DFT results

Calculations on Ga3Al2N2Sb3 in No. 160 with r2SCAN meta-GGA yield a lowest zone-centre optic mode frequency (negative when imaginary) of 34.82 1/cm.